Within DFT (r2SCAN), La2Ag6In (P-3m1) is found to have an energy above hull of 55 meV/atom, a cohesive energy of 3.32 eV/atom, a states at Fermi level of 0.50 per eV per atom, an unenhanced Sommerfeld coefficient of 10.62 mJ/(mol K²) and a density of 8.46 g/cm³.

Ga2 Li3 (R-3m) was studied in DFT (r2SCAN), where its energy above hull equals 0.0 meV/atom, its cohesive energy equals 2.44 eV/atom, its states at Fermi level equals 0.18 per eV per atom, its unenhanced Sommerfeld coefficient equals 2.10 mJ/(mol K²) and its density equals 3.58 g/cm³.

Within DFT (r2SCAN), Rh1 Sn1 Sr1 (C2/m) is found to have an energy above hull of 30 meV/atom, a cohesive energy of 4.17 eV/atom, a states at Fermi level of 0.41 per eV per atom, an unenhanced Sommerfeld coefficient of 2.88 mJ/(mol K²), a density of 6.53 g/cm³ and a formation energy with spin-orbit coupling of -0.666 eV/atom.

Within DFT (r2SCAN), Al6 Ca1 Y2 (P6/mmm) is found to have an energy above hull of 64 meV/atom, a cohesive energy of 3.99 eV/atom, a states at Fermi level of 0.38 per eV per atom, an unenhanced Sommerfeld coefficient of 8.10 mJ/(mol K²) and a density of 3.27 g/cm³.